r2SCAN+U predicts that Cu2O(SeO3) (P21/c) (remark: with a line 83% as strong at 684 cm⁻¹) has a strongest IR peak wavenumber of 725 1/cm.